Task: estimate the r²SCAN result for Ba2Sr6IrPt in Fm-3m.
Answer: absorption cross section per unit volume of a small sphere in water from 400 to 700 nm 32 μm²/μm³ and absorption cross section per unit volume of a small sphere in water from 700 to 1350 nm 9.9 μm²/μm³

Task: estimate the r²SCAN result for YNi$_{4}$Sn in Cmmm.
Answer: absorption cross section per unit volume of a small sphere in water from 400 to 700 nm 24 μm²/μm³ and absorption cross section per unit volume of a small sphere in water from 700 to 1350 nm 4.7 μm²/μm³

Task: estimate the r²SCAN result for TaNiB in P2$_{1}$/m.
Answer: absorption cross section per unit volume of a small sphere in water from 400 to 700 nm 10 μm²/μm³ and absorption cross section per unit volume of a small sphere in water from 700 to 1350 nm 3.4 μm²/μm³

Q: What does r²SCAN give for Ba$_{2}$Cu$_{2}$In in C2/c?
A: The absorption cross section per unit volume of a small sphere in water from 400 to 700 nm is 29 μm²/μm³ and the absorption cross section per unit volume of a small sphere in water from 700 to 1350 nm is 4.8 μm²/μm³.

Q: What does r²SCAN give for ZrRh$_{4}$Zn$_{3}$ in R$\bar{3}$m?
A: The absorption cross section per unit volume of a small sphere in water from 400 to 700 nm is 13 μm²/μm³ and the absorption cross section per unit volume of a small sphere in water from 700 to 1350 nm is 5.9 μm²/μm³.

Task: estimate the r²SCAN result for BiP5 in P21/m.
Answer: absorption cross section per unit volume of a small sphere in water from 400 to 700 nm 8.6 μm²/μm³ and absorption cross section per unit volume of a small sphere in water from 700 to 1350 nm 1.5 μm²/μm³

Task: estimate the r²SCAN result for Y2NiS in Cmcm.
Answer: absorption cross section per unit volume of a small sphere in water from 400 to 700 nm 29 μm²/μm³ and absorption cross section per unit volume of a small sphere in water from 700 to 1350 nm 6.7 μm²/μm³

Q: What does r²SCAN give for YIrAl4Ge2 in R-3m?
A: The absorption cross section per unit volume of a small sphere in water from 400 to 700 nm is 14 μm²/μm³ and the absorption cross section per unit volume of a small sphere in water from 700 to 1350 nm is 4.0 μm²/μm³.

Task: estimate the r²SCAN result for CaRh$_{4}$Ge$_{6}$ in I$\bar{4}$2m.
Answer: absorption cross section per unit volume of a small sphere in water from 400 to 700 nm 9.4 μm²/μm³ and absorption cross section per unit volume of a small sphere in water from 700 to 1350 nm 4.3 μm²/μm³

Q: What does r²SCAN give for Sc$_{4}$RhPd$_{3}$ in P4/mmm?
A: The absorption cross section per unit volume of a small sphere in water from 400 to 700 nm is 29 μm²/μm³ and the absorption cross section per unit volume of a small sphere in water from 700 to 1350 nm is 6.9 μm²/μm³.

Task: estimate the r²SCAN result for Sc5Mg2Cu2Ag in P4/mbm.
Answer: absorption cross section per unit volume of a small sphere in water from 400 to 700 nm 25 μm²/μm³ and absorption cross section per unit volume of a small sphere in water from 700 to 1350 nm 7.1 μm²/μm³

Task: estimate the r²SCAN result for Heusler Ni$_{2}$HfAl in Fm$\bar{3}$m.
Answer: absorption cross section per unit volume of a small sphere in water from 400 to 700 nm 14 μm²/μm³ and absorption cross section per unit volume of a small sphere in water from 700 to 1350 nm 9.6 μm²/μm³

Task: estimate the r²SCAN result for Zr$_{2}$Ni$_{2}$Al in P4/mbm.
Answer: absorption cross section per unit volume of a small sphere in water from 400 to 700 nm 13 μm²/μm³ and absorption cross section per unit volume of a small sphere in water from 700 to 1350 nm 4.4 μm²/μm³

Q: What does r²SCAN give for TiNbPd in P$\bar{3}$m1?
A: The absorption cross section per unit volume of a small sphere in water from 400 to 700 nm is 11 μm²/μm³ and the absorption cross section per unit volume of a small sphere in water from 700 to 1350 nm is 3.0 μm²/μm³.

Q: What does r²SCAN give for Rh$_{2}$ZnIn$_{2}$ in Immm?
A: The absorption cross section per unit volume of a small sphere in water from 400 to 700 nm is 23 μm²/μm³ and the absorption cross section per unit volume of a small sphere in water from 700 to 1350 nm is 6.0 μm²/μm³.

Task: estimate the r²SCAN result for Ba3Au4 in Immm.
Answer: absorption cross section per unit volume of a small sphere in water from 400 to 700 nm 28 μm²/μm³ and absorption cross section per unit volume of a small sphere in water from 700 to 1350 nm 8.6 μm²/μm³

Task: estimate the r²SCAN result for Ba$_{4}$Hg$_{3}$In in I4/mmm.
Answer: absorption cross section per unit volume of a small sphere in water from 400 to 700 nm 41 μm²/μm³ and absorption cross section per unit volume of a small sphere in water from 700 to 1350 nm 6.7 μm²/μm³

Task: estimate the r²SCAN result for YPd$_{6}$As$_{4}$ in P$\bar{6}$m2.
Answer: absorption cross section per unit volume of a small sphere in water from 400 to 700 nm 19 μm²/μm³ and absorption cross section per unit volume of a small sphere in water from 700 to 1350 nm 6.2 μm²/μm³

Q: What does r²SCAN give for Ba2Mg15Zn2 in R-3m?
A: The absorption cross section per unit volume of a small sphere in water from 400 to 700 nm is 12 μm²/μm³ and the absorption cross section per unit volume of a small sphere in water from 700 to 1350 nm is 2.9 μm²/μm³.

Task: estimate the r²SCAN result for LaPtAg in Pnma.
Answer: absorption cross section per unit volume of a small sphere in water from 400 to 700 nm 17 μm²/μm³ and absorption cross section per unit volume of a small sphere in water from 700 to 1350 nm 7.4 μm²/μm³

Q: What does r²SCAN+rVV10 give for Ca$_{2}$RhGa in R3m?
A: The absorption cross section per unit volume of a small sphere in water from 400 to 700 nm is 30 μm²/μm³ and the absorption cross section per unit volume of a small sphere in water from 700 to 1350 nm is 12 μm²/μm³.